## GaBN2 [P-4m2]
PBEsol results
unit cell volume (4 atoms): 33.47 Å³

## Ge4Te3S [Pmn21]
HSE06 results
unit cell volume: 425.3 Å³
number of atoms in the cell: 16
volume per atom: 26.58 Å³